DFT results

MACE-MPA-0 (machine-learned potential) run on AlB2-type TaB2 (space group P6/mmm) finished: cell volume (Z = 1) = 27.66 Å³
HISS+SOC run on MgCu4Sn (space group F-43m, #216) finished: unit cell volume (Z = 4) = 349.2 Å³